Simulation summary

According to r2SCAN+rVV10, a-Si30Te50S20 (at.%) (remark: a learned potential made the glass) has a ρ of 3.85 g/cm3.
At the r2SCAN meta-GGA level, Li3Sr3Ag (space group Imm2) shows a mass density of 2.69 g/cm3, an energy above the lowest-energy combination of other phases of 33 meV atom⁻¹ and a DOS(EF) of 0.64 per eV per atom.
According to r2SCAN meta-GGA, MnCoAs (space group No. 216) has a mass density of 7.37 g/cm3, an energy above the lowest-energy combination of other phases of 83 meV atom⁻¹, an energy of cohesion of 3.86 eV per atom and a DOS(EF) of 0.58 per eV per atom.
At the optB86b-vdW level, Ta3MoSe8 (space group No. 6) shows a mass density of 8.17 g/cm3, an energy above the lowest-energy combination of other phases of 10 meV atom⁻¹ and a DOS(EF) of 0.71 per eV per atom.
At the r2SCAN+rVV10 level, amorphous 47.5HfO2·19.4La2O3·27.5ZrO2·5.6Ta2O5 (remark: a learned potential made the glass) shows a ρ of 7.311 g/cm3, a modulus of elasticity of 116.732 GPa, a cation coordination number (mean) of 6.435, a mean bond length of 2.231 Å and a formation energy relative to the pure elements of -3.674 eV per atom.
At the a learned potential level, a-Si0.85Mg0.15O1.368N0.321 shows a ρ of 2.497 g/cm3, a number of atoms per unit volume of 75.027 atoms/nm³ and a mean coordination number (CN) of cations of 4.091.
At the r2SCANh level, Cu16SiB15NSe31 (space group No. 1) shows a mass density of 5.69 g/cm3 and an energy above the lowest-energy combination of other phases of 52 meV atom⁻¹.
According to a learned potential, a-Ge15Si7As35Te43 has a ρ of 4.950 g/cm3, a number of atoms per unit volume of 31.727 atoms/nm³ and an average coordination number of 2.847.
At the r2SCAN+rVV10 level, BaRhPb (space group C2/m) shows a mass density of 8.71 g/cm3, an energy above the lowest-energy combination of other phases of -8 meV atom⁻¹, an energy of cohesion of 4.25 eV per atom and a DOS(EF) of 0.50 per eV per atom.
At the a learned potential level, a-Si0.88Al0.12O1.743N0.131 shows a ρ of 2.313 g/cm3, a number of atoms per unit volume of 69.405 atoms/nm³ and a mean coordination number (CN) of cations of 4.001.
According to r2SCAN meta-GGA, TiCuSiTe (space group No. 129) has a mass density of 6.44 g/cm3, an energy above the lowest-energy combination of other phases of 247 meV atom⁻¹, an energy of cohesion of 4.17 eV per atom and a DOS(EF) of 0.64 per eV per atom.
According to r2SCAN+rVV10, LiSbSe2 (space group No. 15) has a mass density of 5.05 g/cm3, an energy above the lowest-energy combination of other phases of -3 meV atom⁻¹ and an energy of cohesion of 3.17 eV per atom.